Crystal, Symmetry, System, Method, Result
CdO4Sc2, Fd-3m, temperature: 300, r2SCAN meta-GGA, r2SCAN BTE lattice thermal conductivity along c at 300 K 13.56 W/m-K
BeS2Zn, I-42d, temperature: 300, r2SCAN+rVV10, r2SCAN BTE lattice thermal conductivity along c at 300 K 22.04 W/m-K
GaInK2Sn4, Cc, temperature: 300, r2SCAN+rVV10, r2SCAN BTE lattice thermal conductivity along c at 300 K 1.20 W/m-K
Al2O6Se, P-31m, temperature: 300, r2SCAN meta-GGA, r2SCAN BTE lattice thermal conductivity along c at 300 K 43.01 W/m-K
BO4Ta, I41/a, temperature: 300, r2SCAN meta-GGA, r2SCAN BTE lattice thermal conductivity along c at 300 K 12.57 W/m-K
ordered MoSe1.5S0.5, P-6m2, temperature: 300, r2SCAN+rVV10, r2SCAN BTE lattice thermal conductivity along c at 300 K 1.29 W/m-K
AlCs3Sb2, P21/c, temperature: 300, r2SCAN+rVV10, r2SCAN BTE lattice thermal conductivity along c at 300 K 0.26 W/m-K
Cu2HgSi2Te8Zn2, P-4, temperature: 300, r2SCAN meta-GGA, r2SCAN BTE lattice thermal conductivity along c at 300 K 1.30 W/m-K
Mg2O8Pt3, P63mc, temperature: 300, r2SCAN meta-GGA, r2SCAN BTE lattice thermal conductivity along c at 300 K 7.32 W/m-K
HfTaCoNiSi2, R3m, temperature: 300, r2SCAN meta-GGA, r2SCAN BTE lattice thermal conductivity along c at 300 K 22.79 W/m-K
Na2AgAl3Se6, C2/c, temperature: 300, r2SCAN meta-GGA, r2SCAN BTE lattice thermal conductivity along c at 300 K 0.34 W/m-K
GaF3, R-3c, temperature: 300, r2SCAN meta-GGA, "r2SCAN BTE lattice thermal conductivity along c at 300 K 14.95 W/m-K; κL(isotopically pure)/κL(natural) − 1 (r2SCAN, 300 K) 0.3 %"
Be2MgSe3, Cmc21, temperature: 300, r2SCAN meta-GGA, r2SCAN BTE lattice thermal conductivity along c at 300 K 20.87 W/m-K
In4LiP3Te2, I-4m2, temperature: 300, r2SCAN+rVV10, r2SCAN BTE lattice thermal conductivity along c at 300 K 2.85 W/m-K
GaReSi, P4/nmm, temperature: 300, r2SCAN meta-GGA, r2SCAN BTE lattice thermal conductivity along c at 300 K 10.89 W/m-K
Cs3TaTe2S2, Pnma, temperature: 300, r2SCAN+rVV10, r2SCAN BTE lattice thermal conductivity along c at 300 K 0.21 W/m-K